Computed values

| formula | symmetry | case | theory | average lattice thermal conductivity at 300 K (r2SCAN+rVV10) [W/mK] | lowest principal lattice thermal conductivity at 300 K from the phonon Boltzmann equation with r2SCAN force constants [W/mK] | lattice thermal conductivity anisotropy ratio κ_max/κ_min at 300 K (BTE, r2SCAN) | ⟨Γ/ω⟩ (phonon BTE, r2SCAN, 300 K) [%] | wave-like tunneling fraction of the lattice thermal conductivity at 300 K from the Boltzmann transport equation with r2SCAN [%] |
|---|---|---|---|---|---|---|---|---|
| WAs2Te2 | P3m1 | temperature: 300 | Boltzmann equation in r2SCAN+rVV10 | 16.6 | 0.34 | 72.13 | 0.40 | 0.00 |